Simulation summary

With PBEsol, we obtain for V3AuN (space group P4/mmm, No. 123) (on the lattice of Mn3AuN) a density of states within about 0.4 eV of the Fermi level of 0.955 states/eV per atom.
With r2SCAN, we obtain for MgSc2In (space group Cmcm, No. 63) a density of states within about 0.4 eV of the Fermi level of 0.722 states/eV per atom.
With r2SCAN+rVV10, we obtain for Mo_Co in CoNiSi (space group Pnma, No. 62) (25% Mo) a density of states within about 0.4 eV of the Fermi level of 0.510 states/eV per atom, a spin polarisation near the Fermi level of -40.25 %, a net spin moment of the cell of 4.46 μB and a largest spin moment on one atom of 1.473 μB.
Calculations on TiVB4 (space group P6/mmm, No. 191) (1 + 1 superlattice) with r2SCAN+rVV10 yield a density of states within about 0.4 eV of the Fermi level of 0.307 states/eV per atom.
Calculations on Mg2Sc2Zn (space group I4/mmm, No. 139) with PBEsol (remark: doubtful: it relaxed to a cell whose proportions differ from the given one's by over 8%) yield a density of states within about 0.4 eV of the Fermi level of 0.873 states/eV per atom and a highest zone-centre vibration of the computed cell of 241.8 cm⁻¹.
With HSEsol, we obtain for Ni substituting for Ir in LaTa2Ir2 (space group I4/mmm) (10% Ni) a density of states within about 0.4 eV of the Fermi level of 0.504 states/eV per atom.
With HSE06+D3(BJ), we obtain for TaWV2S8 (space group P3m1, No. 156) a density of states within about 0.4 eV of the Fermi level of 0.114 states/eV per atom, a spin polarisation near the Fermi level of -23.09 % and a largest spin moment on one atom of 1.048 μB.
With v2-sregTM, we obtain for CrPt5P (space group P4/mmm, No. 123) (spins parallel) a density of states within about 0.4 eV of the Fermi level of 0.671 states/eV per atom, a spin polarisation near the Fermi level of 68.12 % and a largest spin moment on one atom of 3.108 μB.
With PBEsol, we obtain for Ba2Sr7CaMg2 (space group I4mm, No. 107) a density of states within about 0.4 eV of the Fermi level of 1.343 states/eV per atom, a shear modulus (Hill average) of 7.95 GPa, a Young's modulus (Hill average) of 19.96 GPa, a highest zone-centre vibration of the computed cell of 173.2 cm⁻¹, an energy of mixing from BaCa4Mg and BaSr4Mg in the P4/mmm structure of 1.337 meV/atom and a Poisson's ratio (Hill average) of 0.256.
Calculations on CoNi14Cu (space group Amm2, No. 38) with PBEsol yield a density of states within about 0.4 eV of the Fermi level of 1.476 states/eV per atom, a spin polarisation near the Fermi level of -65.07 % and a largest spin moment on one atom of 1.749 μB.
With HSE06, we obtain for Zn_Ge in Mo4GaGeC2 (space group P-6m2, No. 187) (1 in 4) a density of states within about 0.4 eV of the Fermi level of 0.408 states/eV per atom.
Calculations on Vac_Cu⁰ (next to 8 Al and 3 Co) in RuCoCu2Al6 (space group P3m1, No. 156) (30-atom cell) with r2SCAN yield a density of states within about 0.4 eV of the Fermi level of 0.362 states/eV per atom.
With LDA+SOC, we obtain for HfCo2Ag (space group P4/mmm) a density of states within about 0.4 eV of the Fermi level of 0.966 states/eV per atom, a largest spin moment on one atom of 0.461 μB and a largest orbital moment on one atom, in size of 0.038 μB.
With r2SCAN-L, we obtain for LuIr3B2 (space group P6/mmm, No. 191) a density of states within about 0.4 eV of the Fermi level of 0.325 states/eV per atom.
Calculations on Al_Ge in Ti2Ge (space group I4/mcm, No. 140) (1 in 8) with HISS yield a density of states within about 0.4 eV of the Fermi level of 0.369 states/eV per atom.
With WC, we obtain for Pt2PdNi4 (space group C2/m, No. 12) (spins ferromagnetic) a density of states within about 0.4 eV of the Fermi level of 1.466 states/eV per atom, a spin polarisation near the Fermi level of -53.02 % and a largest spin moment on one atom of 0.748 μB.
With r2SCAN+SOC, we obtain for Pd2In3 (space group P-3m1, No. 164) a density of states within about 0.4 eV of the Fermi level of 0.262 states/eV per atom.
Calculations on Sn3TeSe8 (space group R-3m, No. 166) (+2.25% shear strain between [11-20] and [0001]) with rVV10 yield a density of states within about 0.4 eV of the Fermi level of 0.335 states/eV per atom, an energy relative to the unstrained cell of 0.360 meV/atom and a shear stress of 0.186 GPa.
Calculations on HfZrCrN3 (space group C2, No. 5) with r2SCAN+rVV10 yield a density of states within about 0.4 eV of the Fermi level of 0.279 states/eV per atom, a spin polarisation near the Fermi level of 4.77 % and a largest spin moment on one atom of 2.698 μB.
Calculations on MoSbO5 (space group C2/c, No. 15) (at 4 GPa) with optB88-vdW yield a density of states within about 0.4 eV of the Fermi level of 0.152 states/eV per atom.
With HSE06, we obtain for Na_Hf in HfTa3C2 (space group P-3m1, No. 164) (25% Na) a density of states within about 0.4 eV of the Fermi level of 0.402 states/eV per atom.
Calculations on Sn2SSe3 (space group Pmm2) with SOGGA yield a density of states within about 0.4 eV of the Fermi level of 0.218 states/eV per atom.
Calculations on Nb4Pd4Si3Ge (space group Pm, No. 6) (-3.6% uniaxial strain along [010]) with OFR2 yield a density of states within about 0.4 eV of the Fermi level of 0.549 states/eV per atom.
With HSE06, we obtain for CrRhPtPd (space group P4mm) a density of states within about 0.4 eV of the Fermi level of 0.508 states/eV per atom and a largest spin moment on one atom of 3.014 μB.